Simulation summary

Q: What does HSE06 give for KAgTe (P4/nmm) (remark: without LO-TO splitting)?
A: The highest optical phonon frequency at Γ is 124 cm-1.

Task: estimate the DD-RSH-CAM result for Li on Zn's site in wurtzite ZnO (P63mc) (remark: further charges may be stable).
Answer: PL band width W(300 K) for electron capture by the 0 state 0.69 eV

Q: What does r2SCAN give for 2H delafossite YCuO$_2$?
A: The V$_{zz}$(O) is 4.63 ×10²¹ V/m², the O-site field-gradient asymmetry parameter is 0.00, the size of the O NMR quadrupolar coupling C$_Q$ is 2.86 MHz and the highest pure quadrupole resonance frequency of oxygen is 0.859 MHz.

Q: What does GW (G₀W₀@r2SCAN) give for Mg$_2$TaN$_3$ (C2/m)?
A: The calculated smallest direct band-gap energy E$_g$,dir is 2.69 eV, the quasiparticle residue at the top of the valence band is 0.77, the spectral weight of the quasiparticle peak at the CBM is 0.80, the calculated band gap in the presence of spin-orbit coupling is 2.29 eV and the calculated direct gap E$_g$,dir with spin-orbit coupling included is 2.69 eV.

Q: What does r2SCAN give for NiAgPd3Al (P-6m2) (remark: doubtful)?
A: The electronic density of states near the Fermi level (within about 0.2 eV) is 0.417 states/eV per atom.

Task: estimate the HSE06 + spin-orbit coupling result for holes in the valence band of Cu$_2$ScInO$_4$ (P-3m1).
Answer: 600 K Seebeck coefficient when doped to 1e+18 carriers per cubic centimeter 839 uV/K, 600 K Seebeck coefficient when doped to 1e+19 carriers per cubic centimeter 640 uV/K, 600 K Seebeck coefficient when doped to 1e+20 carriers per cubic centimeter 442 uV/K and 600 K Seebeck coefficient when doped to 1e+21 carriers per cubic centimeter 244 uV/K

Task: estimate the r2SCAN result for TaV2W3 (P4/mmm).
Answer: density of electronic states at ε$_F$ 0.81 per eV per atom

Task: estimate the r2SCAN result for Ba$_2$GdO$_4$ (I4/mmm).
Answer: calculated bandgap energy 0.0 eV